Simulation summary

At the MACE-MPA-0 (machine-learned potential) level, Hf2GeSiO8 in I-4 shows a cell volume of 246.1 Å³ and a number of formula units Z of 2.